Computed values

At the r2SCAN + spin-orbit coupling level, holes in NaLi5Sn4 [R3m] (remark: The undoped crystal's own electrons and holes change the coefficient by 10 μV/K or more up to 10²¹ per cm³ at 300 K, up to 10²¹ at 600 K and up to 10²¹ at 900 K, and the second set's often at heavier doping and lower temperature too. Those values, of which some even have their sign reversed, hang on the overlap, and on giving electrons and holes the same relaxation time. r2SCAN can close a real gap. HSE06 gives these bands no gap) shows a thermopower at 300 K for a doping level of 1e+18 cm⁻³ of -11 μV/K, a thermopower at 300 K for a doping level of 1e+19 cm⁻³ of -11 μV/K and a thermopower at 300 K for a doping level of 1e+20 cm⁻³ of -11 μV/K.
At the HSE06 + spin-orbit coupling level, electrons in BiMg2AlO6 [R3] shows a thermopower at 300 K for a doping level of 1e+18 cm⁻³ of -390 μV/K, a thermopower at 300 K for a doping level of 1e+19 cm⁻³ of -201 μV/K and a thermopower at 300 K for a doping level of 1e+20 cm⁻³ of -64 μV/K.
At the r2SCAN + spin-orbit coupling level, electrons in Be2SnSiP4 [I-4] shows a thermopower at 300 K for a doping level of 1e+18 cm⁻³ of -369 μV/K, a thermopower at 300 K for a doping level of 1e+19 cm⁻³ of -185 μV/K, a thermopower at 300 K for a doping level of 1e+20 cm⁻³ of -68 μV/K and a thermopower at 300 K for a doping level of 1e+21 cm⁻³ of -43 μV/K.
At the r2SCAN + spin-orbit coupling level, valence-band holes in ordered Sr$_{0.2}$Ca$_{0.8}$O [C2/m] shows a thermopower at 300 K for a doping level of 1e+18 cm⁻³ of 653 μV/K, a thermopower at 300 K for a doping level of 1e+19 cm⁻³ of 456 μV/K, a thermopower at 300 K for a doping level of 1e+20 cm⁻³ of 267 μV/K and a thermopower at 300 K for a doping level of 1e+21 cm⁻³ of 110 μV/K.
At the HSE06 + spin-orbit coupling level, electrons in the conduction band of triclinic dicalcium phosphate [P1] shows a thermopower at 300 K for a doping level of 1e+18 cm⁻³ of -407 μV/K, a thermopower at 300 K for a doping level of 1e+19 cm⁻³ of -216 μV/K and a thermopower at 300 K for a doping level of 1e+20 cm⁻³ of -71 μV/K.
According to r2SCAN + spin-orbit coupling, electrons in the conduction band of dysprosium aluminate [Pnma] has a thermopower at 300 K for a doping level of 1e+18 cm⁻³ of -617 μV/K, a thermopower at 300 K for a doping level of 1e+19 cm⁻³ of -419 μV/K, a thermopower at 300 K for a doping level of 1e+20 cm⁻³ of -222 μV/K and a thermopower at 300 K for a doping level of 1e+21 cm⁻³ of -58 μV/K.
At the r2SCAN + spin-orbit coupling level, n-type carriers in Hf2Pd2AlBi [I-42d, no. 122] (remark: The undoped crystal's own electrons and holes change the coefficient by 10 μV/K or more up to 10¹⁹ per cm³ at 600 K and up to 10²⁰ at 900 K, and the second set's often at heavier doping and lower temperature too. Those values hang on the gap, and on giving electrons and holes the same relaxation time. HSE06 gives these bands a gap of 0.56 eV) shows a thermopower at 300 K for a doping level of 1e+18 cm⁻³ of -450 μV/K, a thermopower at 300 K for a doping level of 1e+19 cm⁻³ of -261 μV/K, a thermopower at 300 K for a doping level of 1e+20 cm⁻³ of -133 μV/K and a thermopower at 300 K for a doping level of 1e+21 cm⁻³ of -42 μV/K.
At the HSE06 + spin-orbit coupling level, electrons in LiC5H3O2N4·2H2O [P1] shows a thermopower at 300 K for a doping level of 1e+18 cm⁻³ of -622 μV/K, a thermopower at 300 K for a doping level of 1e+19 cm⁻³ of -424 μV/K, a thermopower at 300 K for a doping level of 1e+20 cm⁻³ of -229 μV/K and a thermopower at 300 K for a doping level of 1e+21 cm⁻³ of -61 μV/K.
According to r2SCAN + spin-orbit coupling, holes in 15R-SiC [R3m] has a thermopower at 300 K for a doping level of 1e+18 cm⁻³ of 607 μV/K, a thermopower at 300 K for a doping level of 1e+19 cm⁻³ of 410 μV/K, a thermopower at 300 K for a doping level of 1e+20 cm⁻³ of 218 μV/K and a thermopower at 300 K for a doping level of 1e+21 cm⁻³ of 64 μV/K.
At the r2SCAN + spin-orbit coupling level, electrons in the conduction band of pyrite-type palladium pernitride [Pa-3] (remark: The undoped crystal's own electrons and holes change the coefficient by 10 μV/K or more up to 10²⁰ per cm³ at 300 K, up to 10²¹ at 600 K and up to 10²¹ at 900 K, and the second set's often at heavier doping and lower temperature too. Those values, of which some even have their sign reversed, hang on the gap, and on giving electrons and holes the same relaxation time. r2SCAN usually makes a gap too narrow. HSE06 gives these bands a gap of 0.16 eV) shows a thermopower at 300 K for a doping level of 1e+18 cm⁻³ of 11 μV/K, a thermopower at 300 K for a doping level of 1e+19 cm⁻³ of -6 μV/K, a thermopower at 300 K for a doping level of 1e+20 cm⁻³ of -105 μV/K and a thermopower at 300 K for a doping level of 1e+21 cm⁻³ of -41 μV/K.
At the HSE06 + spin-orbit coupling level, electrons in α-Sr3(PO4)2 [R-3m] shows a thermopower at 300 K for a doping level of 1e+18 cm⁻³ of -389 μV/K, a thermopower at 300 K for a doping level of 1e+19 cm⁻³ of -200 μV/K, a thermopower at 300 K for a doping level of 1e+20 cm⁻³ of -66 μV/K and a thermopower at 300 K for a doping level of 1e+21 cm⁻³ of -45 μV/K.
At the r2SCAN + spin-orbit coupling level, electrons in the conduction band of lanthanum disilicate [P2$_{1}$/c] shows a thermopower at 300 K for a doping level of 1e+18 cm⁻³ of -447 μV/K, a thermopower at 300 K for a doping level of 1e+19 cm⁻³ of -253 μV/K and a thermopower at 300 K for a doping level of 1e+20 cm⁻³ of -94 μV/K.